Computed values

Crystal; Space group; Functional; Distance to the next valence band [eV]
C10H16ClNO; P21; r2SCAN+rVV10; 0.11
LiBaLuS3; Cmcm; r2SCAN meta-GGA; 0.01
FrAg2CuSe2; C2/m; r2SCAN+rVV10; 0.08
Rb2AuBr7; I4/mmm; r2SCAN+rVV10; 0.00
ZrAs8O18; C2/c; r2SCAN meta-GGA; 0.00
GeO2; Pbcn; r2SCAN meta-GGA; 0.00
C7H7IO; Pca21; r2SCAN+rVV10; 0.00
Hg3S2F2; I213; r2SCAN meta-GGA; 0.03
CaAuF5; P-1; r2SCAN meta-GGA; 0.02
Ba3Zn5In2O11; F-43m; r2SCAN meta-GGA; 0.00
Pb3Zn3WO6(PO4)2; P321; r2SCAN meta-GGA; 0.00
KCdSeF; P63mc; r2SCAN+rVV10; 0.00
NaLa2SbO6; R-3; r2SCAN meta-GGA; 0.32
Rb2SnTe3; P-1; r2SCAN+rVV10; 0.01
Sc2Te3; R-3c; r2SCAN+rVV10; 0.10
BaLa2F8; C2/m; r2SCAN meta-GGA; 0.08
Na2Nb3Cl9; C2/m; r2SCAN meta-GGA; 0.92
K2Ca2Ge2O7; P-31m; r2SCAN meta-GGA; 0.00
LaZnInSe3; Cmcm; r2SCAN+rVV10; 0.48
BaRhH3; C2221; r2SCAN meta-GGA; 0.00
SbSiTe3; R-3; r2SCAN+rVV10; 0.94
C13H12Br2N2Zn; P-1; r2SCAN+rVV10; 0.34
Y2S3; R-3c; r2SCAN+rVV10; 0.00
CsSmP4O12; P21/c; r2SCAN meta-GGA; 0.00